Compound & Symmetry & System & Functional & Largest Mo–ligand distance in the first coordination shell [Å] & Strain perpendicular to the (010) plane [%] \\
\hline
MoCr2Ge & Ama2, no. 40 & -3% biaxial strain in the (010) plane & r²SCAN & 2.932 & 2.596 \\